DFT (PBEsol) predicts that tetragonal ordered Mo$_{0.5}$W$_{0.5}$Al$_3$ in P4/mmm, no. 123 has a lowest zone-center optical phonon frequency (negative if imaginary) of 111.4 cm-1. DFT (r2SCAN) gives tetragonal NaCdPb$_2$ in P4/mmm, no. 123 a density of 8.49 g cm⁻³, a decomposition energy ΔE$_d$ (compound minus competing phases) of 39 meV atom⁻¹, a cohesive energy of 2.06 eV/atom and a total DOS at the Fermi energy of 0.41 per eV per atom. DFT (PBEsol) predicts that sulvanite-type copper niobium selenide has a Poisson's ratio (Hill) of 0.240, a v$_L$ (polycrystal) of 3.568 km/s, an aggregate shear-wave velocity V$_S$ of 2.087 km/s and a Debye temperature (elastic) of 246.3 K. DFT (PBEsol) gives trigonal LiH$_6$AsO$_6$ in P31c, no. 159 a density of 3.03 g cm⁻³.